Within r²SCAN, AuCoO2 [No. 166] (remark: doubtful) is found to have a c of 18.26 angstrom. CO2 [C2/c] (at 3 GPa) was studied in r2SCAN+D3(BJ) (remark: doubtful), where its c equals 4.753 angstrom and its relative volume change equals -18.92 %.